Computed values

According to DFT-PBEsol, MgRuCo₂C [No. 123] (remark: other calculations of this phase find no net moment) has a total spin moment per formula unit of 1.81 μB.
According to r²SCAN+rVV10, Hg₄SbCl₅ [No. 1] has a net moment of 0.00 μB/formula unit.
At the HSEsol level, BaW2O6 [C2/m] shows a total spin moment per formula unit of 0.00 μB.
According to DFT-PBE, GdYN₂ [No. 166] has a magnetic moment of 7.0 μB/formula unit.
At the r²SCAN+rVV10 level, HgZnGeSe₄ [No. 82] shows a total magnetic moment of 0.00 μB per formula unit.
According to r²SCAN+U, CoThI4Br2 [C2/m] has a total magnetic moment per formula unit of 0.00 Bohr magnetons.
At the DFT-HSE06 level, Ba₄Ca₂FeRuSe₁₂ [No. 12] (remark: another spin order may be lower) shows a magnetic moment of 4.0 μB per formula unit.
At the r²SCAN+U level, CrSiO₃(OH) [No. 6] shows a magnetic moment of 0.00 μB/formula unit.
At the DFT-r2SCAN level, Mn₃TeO₆ (trimanganese tellurate) [No. 148] shows a total magnetic moment of 0.00 μB per formula unit.
According to r²SCAN+rVV10, CaThP₂ [No. 166] has a total magnetic moment of 0.00 μB/formula unit.
According to DFT-r2SCAN, KNa₅O₃ [No. 129] has a net magnetic moment of 0.00 μB/formula unit.
At the DFT-r2SCAN level, NiTeSe [P213] shows a total spin moment of 0.00 μB/formula unit.
According to optB86b-vdW, Li2SnO2 [P21/m] has a total spin moment of 0.00 μB per formula unit.
At the DFT-HSE06 level, Ca₅Ga₆O₁₄ [No. 36] shows a magnetic moment per formula unit of 0.00 μB.
According to DFT-r2SCAN, RhPd₂Cu [No. 160] has a magnetic moment of 1.54 μB per formula unit.
According to DFT (LDA), Sr₃CuPtO₆ [No. 15] has a total magnetization of 0.00 μB per formula unit.